Computed values

crystal  symmetry  system  theory  average phonon thermal conductivity at 300 K from Boltzmann transport with an ML potential [W m-1 K-1]  lattice thermal conductivity (LTC) along the highest-LTC direction, MLFF-based BTE, 300 K [W m-1 K-1]  smallest principal value of the MLIP-based BTE lattice thermal conductivity tensor at 300 K [W m-1 K-1]  ratio of maximum to minimum directional lattice thermal conductivity at 300 K from the Boltzmann transport equation with a machine learning interatomic potential  isotropic average of κ_l at 300 K in the absence of isotopic disorder (MLFF-based Boltzmann transport calculation) [W m-1 K-1]  average phonon linewidth as a percentage of frequency at 300 K from a BTE calculation with a machine learning potential (MLP) [%]
orthorhombic O8Pt3Ti  No. 26  temperature: 300, grain: 50  Boltzmann equation in PET-MAD, on a structure that the potential relaxed and DFT didn't  27.35  41.18  14.88  2.77  27.54  0.69